Calculated properties

Calculations on the AgFNO3Rb (010) surface [Pnn2] with DFT (r2SCAN) yield a surface ionization energy of 5.24 eV.

With DFT-PBEsol, we obtain for the (110) surface of ZnGeN2 [I-42d] (9.6 Å film) a surface ionization energy of 5.89 eV.

Calculations on a (001)-oriented surface of AgNiF3 (silver nickel fluoride) [Cmcm] (outermost layer AgF, subsurface F, from the bulk band edges) with hybrid DFT (HSE06) yield a surface ionization energy of 7.27 eV.

Calculations on the F4HKOTe (001) surface [P21] (outermost layer O, subsurface HF, from the bulk band edges) with hybrid DFT (HSE06) yield a surface ionization energy of 8.34 eV.

Calculations on the B2GaO6Sc (10-14) surface [R-3] with DFT (r2SCAN) yield a surface ionization energy of 7.35 eV.

Calculations on a (100)-oriented surface of BaTm2CoO5 (barium thulium cobalt oxide) [Pnma] (outermost layer 2 O, subsurface Tm, from the bulk band edges) with hybrid DFT (HSE06) (remark: 4f levels left out) yield a surface ionization energy of 4.80 eV.

Calculations on the calcite-type titanium(III) borate (10-14) surface with DFT (r2SCAN) yield a surface ionization energy of 4.06 eV.

With DFT-PBEsol, we obtain for the Ge2O6V (001) surface [C2/c] (5.2 Å thick film) a surface ionization energy of 5.76 eV.

Calculations on a (130)-oriented surface of Ba4In6O13 (barium indium oxide) [Iba2] (outermost layer O, subsurface InO, O and Ba, from the bulk band edges) with hybrid DFT (HSE06) yield a surface ionization energy of 5.24 eV.

Calculations on a (001)-oriented surface of Na3Ca2BiO6 (sodium calcium bismuth oxide) [Fddd] (5.0 Å thick film) with DFT (r2SCAN) yield a surface ionization energy of 4.02 eV.

With DFT-PBEsol, we obtain for a (100)-oriented surface of cadmium(II) sulfide (CdS) [P42/mnm] (10.6 Å thick film) a surface ionization energy of 5.96 eV. In the lab, CdS (P63mc) shows a surface ionisation energy of 7.21 eV.

Calculations on the (010) surface of RbKSe5 [Cm] (21.0 Å film) with hybrid DFT (HSE06) (remark: doubtful: the cells may differ in a second way, such as a distortion that only some of them made, so their differences needn't come from the stated change) yield a surface ionization energy of 4.76 eV.

Calculations on the (100) surface of Al2TiO5 [Cmc21] (ending in Al2TiO5 over Al2TiO5, from the bulk band edges) with hybrid DFT (HSE06) yield a surface ionization energy of 7.87 eV.

Calculations on a (011)-oriented surface of strontium metagermanate (SrGeO3) [P-1] (outermost layer Sr (out of SrO2), subsurface O, 2 O (out of GeO3), O, SrGe, GeO (out of GeO3), O, Sr, 2 O (out of SrO2) and Ge2O2, from the bulk band edges) with hybrid DFT (HSE06) yield a surface ionization energy of 6.16 eV.

With DFT (r2SCAN), we obtain for a (11-20)-oriented surface of Li4Zn3S5 (lithium zinc sulfide) [R3m] a surface ionization energy of 5.71 eV.

With DFT (r2SCAN), we obtain for the orthorhombic beryllium silicon nitride (100) surface (outermost layer BeSiN2, subsurface BeSiN2, from the bulk band edges) a surface ionization energy of 6.86 eV.